Calculated properties

Ru3Co4Ga (P4/mmm) by MACE-MPA-0 (machine-learned potential) => formation energy 0.06 eV/atom
KInMo2O8 (Pnma) by r2SCAN => nearest neighbours (Mo–O) 1.71 Å, nearest neighbours (In–O) 2.12 Å, nearest neighbours (K–O) 2.66 Å
HgV2Cl4 (C2/m) by r2SCAN+U+rVV10 => energy above hull 82 meV/atom, density 3.75 g/cm³, formation energy with spin-orbit coupling -1.295 eV/atom
C8H14N4O4S2Zn (C2/c) by r2SCAN+rVV10 => shear modulus 8.3 GPa, Young's modulus 21.2 GPa, Poisson ratio 0.28, density 1.70 g/cm³, hydrostatic bulk modulus 13.1 GPa, universal anisotropy index 3.8
Sc4RhZn2In (R-3m) by r2SCAN => electrons per atom (filled shells, In 5s) 1.3, band centre from the Fermi level (filled shells, In 5s) -6.13 eV, electrons per atom (filled shells, In 5p) 3.0, band centre from the Fermi level (filled shells, In 5p) -2.42 eV
La2AgSn2, (100)-cut slab, roughly 8 angstroms thick, using the ordered phase's crystallographic axes, outermost lanthanum atoms replaced by yttrium by HSE06 => density of states within about 0.2 eV of the Fermi level 0.498 states/eV per atom
Rb2Se2 (P-62m), electron transport by r2SCAN+SOC (remark: The undoped crystal's own electrons and holes change the coefficient by 10 μV/K or more up to 10¹⁸ per cm³ at 900 K, and the second set's often at heavier doping and lower temperature too. Those values hang on the gap, and on giving electrons and holes the same relaxation time. r2SCAN usually makes a gap too narrow. HSE06 gives these bands a gap of 1.74 eV) => highest power factor over relaxation time (with a coefficient of at least 100 microvolt per K, 300 K) 11 ×10¹⁰ W/(m K² s)
skutterudite iridium triphosphide by r2SCAN => computed band gap 0.31 eV
half-Heusler LuNiSb by r2SCAN => computed smallest direct gap 1.291 eV
CsDy2Ag3Te5 (Cmcm) by r2SCAN+rVV10 (remark: 4f levels left out) => energy above hull 0.0 meV/atom, density 6.97 g/cm³, formation energy with spin-orbit coupling -1.032 eV/atom
SrZnF5 (C2/c) by r2SCAN => electrons per atom (filled shells, Zn 3d) 9.6, band centre from the valence band top (filled shells, Zn 3d) -4.78 eV, electrons per atom (filled shells, F 2p) 5.7, band centre from the valence band top (filled shells, F 2p) -1.77 eV
CoB(001) [Pnma]/WO3(001) [P4/nmm] junction by r2SCAN+rVV10 => shortest distance across 1.39 Å, interface dipole -1.09 eV
LaCuZn2 (Cmcm) by r2SCAN => mean Bader charge (La) 1.33 e, mean Bader charge (Cu) -0.64 e, mean Bader charge (Zn) -0.34 e
Gd4BC2Br3 (P21/m) by r2SCAN => band centre from the Fermi level (filled shells, C 2p) -2.39 eV, electrons per atom (filled shells, Br 4p) 5.3, band centre from the Fermi level (filled shells, Br 4p) -5.01 eV
KTlO2 (R-3m), Tl-on-K antisite (Tl_K) by r2SCAN with HSE06 band edges (remark: further charges may be stable) => transition level above valence band (+2/0) 1.58 eV, transition level below conduction band (+2/0) 0.50 eV
glassy Mo0.61Ti0.26Al0.13 by r2SCAN (remark: a learned potential made the glass; some cells are partly ordered) => harmonic heat capacity (500 K) 0.326 J/(g K), harmonic heat capacity (600 K) 0.328 J/(g K)
CoPd3Cu2 (P4/mmm) by r2SCAN => volume 13.3 Å³/atom
fcc cesium, (111) surface plane, terminated by Cs over Cs by r2SCAN => surface energy 0.07 J/m2
Mn3Fe2Sn(PO4)6 (P1) by r2SCAN+U => magnetic moment 0.14 μB/atom
Ca2ScRuO6 (P21/c), Ru-99 Mossbauer data by r2SCAN => isomer shift against Ru metal (Ru) 0.08 mm/s, quadrupole coupling (Ru) -0.07 mm/s, field gradient Vzz (Ru) -0.94 ×10²¹ V/m², field gradient's asymmetry (Ru) 0.63
ThTe2I2 (C2/m) by r2SCAN+rVV10 => shear modulus 10 GPa, Young's modulus 25 GPa
ScHfZr4 (Immm) by r2SCAN => bulk modulus 95 GPa
Ga2S3 (Cm), at 300 K by r2SCAN+rVV10 => median free path (heat carriers) 59 nm, median speed (heat carriers) 2.2 km/s, median lifetime (heat carriers) 24 ps
AgIn3As2Se2 (P-4m2) by LDA => volume 27.5 Å³/atom